DFT results

Crystal  Space group  Theory  Result
C10H12IN3O6S  P21/m  r2SCAN+rVV10  computed lowest direct energy gap with spin–orbit effects 2.31 eV
SnAlCa6O2  Fm-3m  vdW-DF  computed energy band gap 0.00 eV